Calculated properties

- cubic nickel palladium oxide Ni6PdO8 (space group No. 225): r2SCAN+U energy above hull 1 meV/atom, density 6.60 g/cm³
- Al4SnSe7 (space group Pc): r2SCAN+rVV10 nearest neighbours (Al–Se) 2.33 Å, nearest neighbours (Sn–Se) 2.78 Å
- monoclinic lithium platinum hafnium oxide Li4PtHfO6 (space group No. 5): DFT (r2SCAN) calculated band gap 2.7 eV
- orthorhombic potassium calcium bromide KCa2Br5 (space group No. 71): r2SCAN+rVV10 energy above hull 50 meV/atom, cohesive energy 3.79 eV/atom, density 3.51 g/cm³
- tetragonal iron rhodium zinc germanide FeRh4Zn2Ge (space group No. 123): DFT (r2SCAN) energy of formation -0.5 eV/atom
- UPdSb2 (space group P4/nmm): DFT (r2SCAN) plasma frequency 2.78 eV, rms Fermi velocity 3.56 ×10⁵ m/s, resistivity times mean free path 24.3 ×10⁻¹⁶ Ω m², lowest plasma frequency 1.84 eV, highest plasma frequency 3.14 eV, resistivity times mean free path along best axis 19.8 ×10⁻¹⁶ Ω m²
- orthorhombic Y3CSb (space group No. 65): DFT (r2SCAN) colour CIELAB (L*) 67, colour CIELAB (a*) 1, colour CIELAB (b*) 0.00, colour CIELAB (C*) 1
- C11H12N4O8Zn2 (space group P-1): hybrid DFT (HSE06) calculated least direct gap 3.24 eV, calculated band gap with spin-orbit coupling 3.23 eV
- tetragonal La-Sc-Al compound LaSc2Al (space group No. 123): DFT (r2SCAN) field gradient Vzz (La) -14.0 ×10²¹ V/m², field gradient's asymmetry (La) 0.02, quadrupole coupling size (La) 69.9 MHz, highest NQR line (La) 15.0 MHz, field gradient Vzz (Sc) -0.03 ×10²¹ V/m², field gradient Vzz (Al) -1.45 ×10²¹ V/m²
- eulytite (Bi4Si3O12), hole transport: r2SCAN+SOC highest power factor over relaxation time (300 K) 8.5 ×10¹⁰ W/(m K² s), highest power factor over relaxation time (600 K) 14 ×10¹⁰ W/(m K² s), highest power factor over relaxation time (900 K) 16 ×10¹⁰ W/(m K² s)
- rhombohedral yttrium zirconium nitride YZrN2 (space group No. 166): DFT (r2SCAN) volume 13 Å³/atom
- zinc-blende CdTe (space group F-43m), +1.6% uniaxial strain along [110]: PBEsol+D3 lowest optical phonon at the zone centre (negative if imaginary) 156.4 cm⁻¹
- HgSc2Se4 (space group Fd-3m): DFT (r2SCAN) volume 26 Å³/atom
- rhombohedral Th2CN (space group No. 166): DFT (r2SCAN) density 11.05 g/cm³, energy above competing phases -3 meV/atom, cohesive energy 7.17 eV/atom, states at Fermi level 0.31 per eV per atom
- SrPd6Si6 (space group Ibam): DFT (r2SCAN) mean interband ε2 from 800 to 2500 nm 33
- orthorhombic calcium copper oxide Ca2CuO3 (space group No. 71), La at the Ca position, 1 of 10 replaced: MACE-MPA-0 (machine-learned potential) substitution energy -1.5 eV